PtAu2Sn3 (space group R-3c) was studied in r²SCAN, where its bulk modulus equals 103 GPa. Ag$_{2}$BeGeSe$_{4}$ (space group I$\bar{4}$) was studied in r²SCAN, where its bulk modulus equals 59 GPa. Within r²SCAN, La$_{3}$TiBi$_{5}$ (space group P6$_{3}$/mcm) is found to have a bulk modulus of 56 GPa. Within r²SCAN, TbFe6Ga6 (space group Immm) is found to have a bulk modulus of 125 GPa. lithium borocarbide (space group I4$_{1}$md) was studied in r²SCAN, where its bulk modulus equals 202 GPa. Co$_{3}$Te$_{8}$ (space group R$\bar{3}$) was studied in r²SCAN, where its bulk modulus equals 56 GPa. NiAs-type scandium monotelluride was studied in r2SCAN+rVV10, where its bulk modulus equals 70 GPa. Within r²SCAN, SrCaGa3 (space group Cmcm) is found to have a bulk modulus of 45 GPa. Co$_{4}$ZnGa$_{3}$ (space group R$\bar{3}$m) was studied in r²SCAN, where its bulk modulus equals 163 GPa. Within r2SCAN+rVV10, Tl$_{2}$BeCl$_{4}$ (space group P2$_{1}$/m) is found to have a bulk modulus of 19 GPa. Within r²SCAN, Y$_{2}$ThRu$_{6}$ (space group R$\bar{3}$m) is found to have a bulk modulus of 174 GPa. WCr (space group Imma) was studied in r²SCAN, where its bulk modulus equals 229 GPa. Within r²SCAN, Zr3RhIr2 (space group Immm) is found to have a bulk modulus of 190 GPa. Within r²SCAN, BaNb$_{7}$O$_{9}$ (space group P4/mmm) is found to have a bulk modulus of 216 GPa. NiBiTe (space group Pmn2$_{1}$) was studied in MACE-MPA-0 (machine-learned potential), where its bulk modulus equals 70 GPa. Within r²SCAN, Ta$_{4}$Pt$_{5}$Zn (space group P4/mmm) is found to have a bulk modulus of 247 GPa. Within r²SCAN, Mg$_{6}$PdIn$_{2}$ (space group P$\bar{6}$2m) is found to have a bulk modulus of 50 GPa. Within r²SCAN, TiCo$_{6}$P$_{4}$ (space group P$\bar{6}$m2) is found to have a bulk modulus of 233 GPa. Within r²SCAN, Pb2ZrO4 (space group P42/mbc) is found to have a bulk modulus of 53 GPa. Within r²SCAN, TiMn$_{3}$Co$_{4}$ (space group Im$\bar{3}$m) is found to have a bulk modulus of 187 GPa. Within r²SCAN, La$_{4}$CoSn$_{2}$ (space group P2$_{1}$/m) is found to have a bulk modulus of 43 GPa. Nd$_{2}$Zn$_{6}$Ge$_{3}$ (space group P$\bar{6}$2m) was studied in r²SCAN, where its bulk modulus equals 86 GPa. BaAg$_{2}$GeS$_{4}$ (space group I222) was studied in r2SCAN+rVV10, where its bulk modulus equals 48 GPa. Within PBEsol, Li2AuAs (space group Cmcm) is found to have a bulk modulus of 44 GPa.